Calculated properties

- CaMg3(CO3)4 in R32, (11-23) surface, ending in O (out of 3 O) over half a plane of Mg, C, 2 O, half a plane of O, O, half a plane of C, Mg, 3 O, half a plane of O and C, from the bulk band edges: DFT-r2SCAN surface ionisation energy 7.03 eV
- orthorhombic FrPbBi (0 1 0) in Imm2, slab thickness = 7.2 Å: optPBE-vdW surface ionisation energy 3.52 eV
- orthorhombic Ba4Y2Fe2O11 (0 1 0) in Pmc2_1, terminated by O over 2 O, from the bulk band edges: r2SCAN+U surface ionisation energy 4.91 eV
- rhombohedral ZnPdF6 (01-12) in R-3: DFT-r2SCAN surface ionisation energy 9.49 eV
- monoclinic Ba4Fe3Se10 (0 1 1) in P2_1/c, terminated by Se over Ba and Se, from the bulk band edges: r2SCAN+rVV10 surface ionisation energy 4.30 eV
- orthorhombic Na3Sr2TaO6 (1 0 3) in Fddd: DFT-r2SCAN surface ionisation energy 4.05 eV
- triclinic ordered NiPSe1.5S1.5 (1 1 2) in P1, terminated by S (out of PS) over Se, Ni, P (out of PS) and Se, from the bulk band edges: r2SCAN+rVV10 surface ionisation energy 5.93 eV
- Mn4SnTe2 in I4/mmm, (001) surface: r2SCAN+rVV10 surface ionisation energy 5.03 eV
- rhombohedral GaZr2(PO4)3 (10-14) in R-3c, terminated by ZrO2 over O, from the bulk band edges: DFT-HSE06 surface ionisation energy 6.98 eV
- triclinic K2H7P3O9 (0 1 0) in P-1, terminated by H over KH, from the bulk band edges: DFT-HSE06 surface ionisation energy 7.40 eV
- orthorhombic LiAlSe2 (0 1 0) in Pna2_1, slab thickness = 12.4 Å: optB88-vdW surface ionisation energy 6.21 eV
- MgHg2CdTe4 in I-42m, (110) surface, ending in Hg2Te2 over MgCdTe2, from the bulk band edges: r2SCAN+rVV10 surface ionisation energy 5.53 eV